{"formula": "Co6NiPd", "sg": "Pm", "case": "Pm order with 56% unlike pairs", "xc": "r2SCAN", "average volume per atom [Å³/atom]": 11.3}
{"formula": "ordered Cd0.5Hg0.5S", "sg": "Pna21", "case": "(001) plane strained biaxially by -0.75%", "xc": "r2SCAN", "average volume per atom [Å³/atom]": 25.5}